First-principles data

crystal; symmetry; theory; result
Rb2HfBr4F2; C2/m; r2SCAN+rVV10; "average volume of rubidium atoms by Bader partitioning 27.9 Å³; average volume of hafnium atoms by Bader partitioning 11.5 Å³; average volume of bromine atoms by Bader partitioning 37.0 Å³; average volume of fluorine atoms by Bader partitioning 17.8 Å³"
Mn1 Sb2 Se6 Tl2; C2/m; r2SCAN+rVV10; "average volume of thallium atoms by Bader partitioning 29.5 Å³; average volume of manganese atoms by Bader partitioning 11.5 Å³; average volume of antimony atoms by Bader partitioning 21.0 Å³; average volume of selenium atoms by Bader partitioning 30.9 Å³"
In5 Sc4 Zn2; P2/m; r2SCAN meta-GGA; "average volume of scandium atoms by Bader partitioning 12.8 Å³; average volume of zinc atoms by Bader partitioning 21.1 Å³; average volume of indium atoms by Bader partitioning 28.3 Å³"
rhombohedral Cr2S3; R-3; r2SCAN meta-GGA; "average volume of chromium atoms by Bader partitioning 9.5 Å³; average volume of sulfur atoms by Bader partitioning 22.4 Å³"
Ga1 Mg3 Zn2; P4/mmm; r2SCAN meta-GGA; "average volume of magnesium atoms by Bader partitioning 6.5 Å³; average volume of zinc atoms by Bader partitioning 28.5 Å³; average volume of gallium atoms by Bader partitioning 30.4 Å³"
Ba3 Co1 O4; C2/c; r2SCAN+U; "average volume of barium atoms by Bader partitioning 23.7 Å³; average volume of cobalt atoms by Bader partitioning 15.0 Å³; average volume of oxygen atoms by Bader partitioning 15.8 Å³"
La21Mn8C12Bi7; Fm-3m; r2SCAN meta-GGA; "average volume of lanthanum atoms by Bader partitioning 25.1 Å³; average volume of manganese atoms by Bader partitioning 14.4 Å³; average volume of carbon atoms by Bader partitioning 16.1 Å³; average volume of bismuth atoms by Bader partitioning 48.7 Å³"
Ca1 F6 Ni1 Zn1; P42nm; r2SCAN+U; "average volume of calcium atoms by Bader partitioning 11.5 Å³; average volume of zinc atoms by Bader partitioning 8.8 Å³; average volume of nickel atoms by Bader partitioning 9.0 Å³; average volume of fluorine atoms by Bader partitioning 14.2 Å³"
armstrongite (CaZrSi6O15·2H2O); -; r2SCAN meta-GGA; "average volume of calcium atoms by Bader partitioning 12.0 Å³; average volume of zirconium atoms by Bader partitioning 10.0 Å³; average volume of hydrogen atoms by Bader partitioning 2.1 Å³; average volume of silicon atoms by Bader partitioning 2.7 Å³; average volume of oxygen atoms by Bader partitioning 18.2 Å³"
B2 Ba2 Pb1 S6; C2/m; r2SCAN+rVV10; "average volume of barium atoms by Bader partitioning 27.1 Å³; average volume of lead atoms by Bader partitioning 24.1 Å³; average volume of boron atoms by Bader partitioning 4.5 Å³; average volume of sulfur atoms by Bader partitioning 30.5 Å³"
I2 S1 Se1 Zr1; P-1; r2SCAN+rVV10; "average volume of zirconium atoms by Bader partitioning 13.5 Å³; average volume of selenium atoms by Bader partitioning 30.4 Å³; average volume of sulfur atoms by Bader partitioning 26.7 Å³; average volume of iodine atoms by Bader partitioning 43.4 Å³"
HgNpCl5; P-1; r2SCAN+rVV10; "average volume of mercury atoms by Bader partitioning 26.0 Å³; average volume of neptunium atoms by Bader partitioning 18.5 Å³; average volume of chlorine atoms by Bader partitioning 30.7 Å³"
CsNbBr3Cl3; R3m; r2SCAN+rVV10; "average volume of cesium atoms by Bader partitioning 35.9 Å³; average volume of niobium atoms by Bader partitioning 11.3 Å³; average volume of bromine atoms by Bader partitioning 37.0 Å³; average volume of chlorine atoms by Bader partitioning 32.6 Å³"
Ir2 Mg5 Sr1; Immm; r2SCAN meta-GGA; "average volume of strontium atoms by Bader partitioning 21.3 Å³; average volume of magnesium atoms by Bader partitioning 9.5 Å³; average volume of iridium atoms by Bader partitioning 54.1 Å³"
Ba1 Li2 O7 V2; R32; r2SCAN meta-GGA; "average volume of lithium atoms by Bader partitioning 3.5 Å³; average volume of barium atoms by Bader partitioning 25.9 Å³; average volume of vanadium atoms by Bader partitioning 7.8 Å³; average volume of oxygen atoms by Bader partitioning 19.7 Å³"
At3 Fr1 Ge1; R3m; r2SCAN+rVV10; "average volume of francium atoms by Bader partitioning 47.7 Å³; average volume of germanium atoms by Bader partitioning 21.2 Å³; average volume of astatine atoms by Bader partitioning 53.1 Å³"
Cu2FeCl6; Ima2; r2SCAN+U+rVV10; "average volume of copper atoms by Bader partitioning 12.9 Å³; average volume of iron atoms by Bader partitioning 11.0 Å³; average volume of chlorine atoms by Bader partitioning 29.7 Å³"
Ca3La2Y2; Cmmm; r2SCAN meta-GGA; "average volume of calcium atoms by Bader partitioning 27.2 Å³; average volume of lanthanum atoms by Bader partitioning 42.9 Å³; average volume of yttrium atoms by Bader partitioning 52.0 Å³"
Pd6AlTe; P4/mmm; r2SCAN meta-GGA; "average volume of palladium atoms by Bader partitioning 16.4 Å³; average volume of aluminum atoms by Bader partitioning 7.5 Å³; average volume of tellurium atoms by Bader partitioning 18.9 Å³"
Au5 Pd6 Sc1; Immm; r2SCAN meta-GGA; "average volume of scandium atoms by Bader partitioning 9.8 Å³; average volume of palladium atoms by Bader partitioning 15.9 Å³; average volume of gold atoms by Bader partitioning 17.9 Å³"
Br6 In2 K1 Ti1; P-1; r2SCAN+U+rVV10; "average volume of potassium atoms by Bader partitioning 22.0 Å³; average volume of indium atoms by Bader partitioning 35.1 Å³; average volume of titanium atoms by Bader partitioning 10.3 Å³; average volume of bromine atoms by Bader partitioning 37.9 Å³"
La2 Si4 Zr3; P21/c; r2SCAN meta-GGA; "average volume of lanthanum atoms by Bader partitioning 22.3 Å³; average volume of zirconium atoms by Bader partitioning 16.7 Å³; average volume of silicon atoms by Bader partitioning 25.3 Å³"
Al1 Ti2 V1; Cmcm; r2SCAN meta-GGA; "average volume of titanium atoms by Bader partitioning 13.1 Å³; average volume of vanadium atoms by Bader partitioning 17.0 Å³; average volume of aluminum atoms by Bader partitioning 21.0 Å³"
Th2Zn17-type Sm2Zn17; -; r2SCAN meta-GGA; "average volume of samarium atoms by Bader partitioning 19.3 Å³; average volume of zinc atoms by Bader partitioning 15.2 Å³"